Co1 Ni3 Se4 in P-43m by DFT-HSE06 (remark: doubtful) → maximum local spin moment 2.190 μ_B
Ba4As2S in I-42d, at 300 K by r2SCAN+rVV10 → lattice thermal conductivity κL 1.1 W/m-K, κ_lat without phonon-isotope scattering 1.1 W/m-K, lattice thermal conductivity including grain-boundary scattering (100 nm grains) 0.84 W/m-K, phononic thermal diffusivity 0.88 mm²/s, volumetric heat capacity at constant volume 1.20 MJ/(m³ K), anharmonic phonon linewidth as a percentage of phonon frequency (weighted by heat capacity) 2.7
Ga1 Mo5 Ta6 in Immm by DFT-r2SCAN → imaginary dielectric function ε2 (interband only) at 3 eV 21, imaginary dielectric function ε2 (interband only) at 5 eV 17
Ir1 Si1 Y2 in Amm2 by DFT-HSE06 → atomic volume 22.0 Å³ per atom
α-Al₂O₃ in R-3c, Y_Al-C_Al pair by DFT-HSE06 (remark: C_Al–Y_Al(-3) can rearrange into a lower defect; C_Al–Y_Al(-3) is lower with its parts further apart; C_Al–Y_Al(-3) has rearranged away from the named sites) → metastable (−2/−3) thermodynamic transition level above the valence band edge 6.02 eV, metastable (−2/−3) thermodynamic transition level below the conduction band edge 2.09 eV
Nb3 Ti1 in Immm by r2SCAN+rVV10 → atomic volume 17.6 Å³ per atom
In1 La2 Se5 Zn1 in Cmc2₁ by r2SCAN+rVV10 → number of 5d electrons per lanthanum atom in filled states 1.8, number of 4f electrons per lanthanum atom in filled states 0.2, mean energy of the filled lanthanum 4f states measured from the Fermi level -2.72 eV, number of 3d electrons per zinc atom in filled states 10, mean energy of the filled zinc 3d states measured from the Fermi level -7.92 eV, number of 5s electrons per indium atom in filled states 1.4
Bi1 Ge1 La3 in Cmcm by r2SCAN+rVV10 → average La Bader charge 1.20 e, average Ge Bader charge -1.94 e, average Bi Bader charge -1.66 e
Ta₂₈.₅₇O₇₁.₄₃ glass, Cr_Ta, mean over sites by DFT-HSE06 (remark: this method missed its lab check; a learned potential made the glass) → vertical charge transition level above the VBM, charge -1 to -2 4.05 eV, vertical transition level (-1 → -2), depth below the conduction band minimum 0.84 eV, vertical charge transition level above the VBM, charge -2 to -1 0.93 eV, vertical transition level (-2 → -1), depth below the conduction band minimum 3.96 eV, vertical charge transition level above the VBM, charge -3 to -2 2.26 eV, vertical transition level (-3 → -2), depth below the conduction band minimum 2.63 eV
Ca1 Cu1 Sb1 (11-20) surface in P6₃/mmc, 8.8 Å film by DFT-HSE06 → surface EA 2.88 eV
TmAuSn in F-43m by r2SCAN + spin-orbit coupling (remark: The undoped crystal's own electrons and holes change the coefficient by 10 μV/K or more up to 10²⁰ per cm³ at 300 K, up to 10²⁰ at 600 K and up to 10²⁰ at 900 K, and the second set's often at heavier doping and lower temperature too. Those values, of which some even have their sign reversed, hang on the overlap, and on giving electrons and holes the same relaxation time. r2SCAN can close a real gap. In the DFT code and without spin-orbit coupling, HSE06 gives these bands a gap of 0.19 eV) → undoped Seebeck coefficient at 300 K -36 μV K⁻¹, undoped Seebeck coefficient at 600 K -38 μV K⁻¹, undoped Seebeck coefficient at 900 K -40 μV K⁻¹
AgTaCl6 in R-3 by BEEF-vdW → c13 10.38 GPa, c33 32.40 GPa, c44 4.72 GPa, Poisson's ratio (Hill) 0.333, longitudinal sound speed in the polycrystalline material 2.498 km s⁻¹, polycrystalline shear wave velocity 1.250 km s⁻¹
O3-NiO₂ by r2SCAN+U+rVV10 → magnetic moment 0.00 μB per atom
Ba3 Ge1 S5 in Pnma by r2SCAN+rVV10 → S a-axis RMS displacement at 298 K 0.115 Å, rms vibrational amplitude of S in the b direction at 298 K 0.115 Å, rms vibrational amplitude of sulfur in the c direction at 298 K 0.120 Å
ordered Ba₀.₅Sr₀.₅ZnSi₀.₅Ge₀.₅ in P3m1 by DFT-HSE06 → atomic volume 26.0 Å³ per atom
hexagonal BN by r2SCAN+rVV10 → max. phonon frequency 1623 cm^-1, zone-center wavenumber νLO of the highest longitudinal mode 1623 cm^-1, centroid of the phonon DOS 840 cm^-1, Debye temperature from the mean phonon frequency 1612 K, largest gap in the vibrational density of states (VDOS) 20 cm^-1, zero-point vibrational energy (ZPVE) 156.3 meV atom⁻¹ [lab value: Debye temperature = 598 K (hexagonal (h-BN)); BN (zincblende, F-43m): zone-centre LO phonon = 161.6 meV (single crystal, 300 K, 633 nm laser light)]
As4 Ba4 Ta1 in P4₂/nmc by r2SCAN+rVV10 → Ta–As nearest-neighbor distance 2.48 Å, Ba–As nearest-neighbor distance 3.36 Å
Ca2 Hg1 in Pnma by DFT-r2SCAN → number of 5d electrons per mercury atom in filled states 10, mean energy of the filled mercury 5d states measured from the Fermi level -7.60 eV
CsRbH2Te2 in P21/m, 2 + 2 superlattice by SevenNet-0 (machine-learned potential) → atomic volume 36.8 Å³ per atom
Cl5 K2 Pr1 in Pnma by r2SCAN+rVV10 (remark: 4f levels left out) → E above hull 0.0 meV atom⁻¹, crystal density 3.03 g/cc
InSb₀.₃₇₅As₀.₆₂₅/Al₀.₁₈₇₅In₀.₈₁₂₅As heterojunction, pseudomorphic on GaSb(001) by HSE06 + spin-orbit coupling (remark: a layer has next to no gap) → conduction band offset (Al0.1875In0.8125As relative to InSb0.375As0.625) 0.078 eV, valence band offset (InSb0.375As0.625 relative to Al0.1875In0.8125As) 0.447 eV, calculated energy gap of InSb0.375As0.625 0.022 eV, calculated energy gap of Al0.1875In0.8125As 0.548 eV
Ag2 Cu3 F8 in C2/m by DFT-r2SCAN → VB effective density of states at 300 K 1.1e+20 per cm³, energy offset ΔE to the next same-spin valence band 0.03 eV, separation of the valence-band edges of the two spin channels 0.30 eV
IrTe₂/ML h-BN junction by r2SCAN+rVV10 → unrelaxed work of adhesion 0.250 J m-2, out-of-plane spacing between the 2D layer and the electrode 3.626 Å, contact work function 5.118 eV
Ru2PtGa3 in Cmmm by DFT-r2SCAN → average Ru Bader charge -0.56 e, average Pt Bader charge -0.92 e, average Ga Bader charge 0.68 e
Na₄Ga₃Si₃O₁₂Cl sodalite by DFT-r2SCAN → heat of formation -2.50 eV/atom
Al1 Mo2 Ti1 in F-43m by DFT-r2SCAN → C_abs/V of a small sphere in water (400–700 nm) 9.4 μm²/μm³, C_abs/V of a small sphere in water (700–1350 nm) 3.3 μm²/μm³
C1 Ga1 Ti2 in R3m by PET-OMat-S (machine-learned potential) → minimum optical phonon frequency ω_min at the Γ point (imaginary modes negative) 103.2 cm^-1
Fe3 Pt12 Zn1 in P4/mmm by DFT-r2SCAN → atomic volume 14.7 Å³ per atom
Zr3Sc3Ru2Pd4 in I4/mmm by TM → atomic volume 17.6 Å³ per atom
Bi4Te3Se3 in R3m, interstitial S by the study of a defect (r2SCAN+rVV10, against HSE06's band edges) → mid-gap defect formation energy in the most favourable chemical-potential limit 1.39 eV, interstitial E_f at EF = Eg/2 (elemental chemical potential) 1.11 eV
SrPd3Ga2 in P6/mmm by DFT-r2SCAN → resistivity × MFP, worst axis 67.6 ×10⁻¹⁶ Ω m²
Ga5 P3 Se3 in Pmm2 by DFT-r2SCAN → maximum squared thickness-shear coupling factor 0.8 %, largest thin-film piezoelectric coefficient e31,f 0.15 C/m2, energy-harvesting figure of merit FOM_max 0.23 GPa